Task: estimate the r²SCAN+rVV10 result for a sheet of Ti2ZrMoTe8 [P2/m] (2 layers) (remark: not the ground state; doubtful).
Answer: spin polarisation near the Fermi level 36.57 %

Task: estimate the MVS result for the Fe2Co2Al7 (1 0 0) surface [C2/m] (thickness t = 8.9 Å) (remark: doubtful).
Answer: spin polarisation near the Fermi level -47.72 %

Q: What does LDA+U give for ScVF6 [Fm-3m]?
A: The spin polarisation near the Fermi level is 100 % and the largest spin moment on one atom is 1.884 μB.

Q: What does r²SCAN+rVV10 give for ReTiMoS6 [P3m1] (remark: doubtful)?
A: The spin polarisation near the Fermi level is 34.91 %.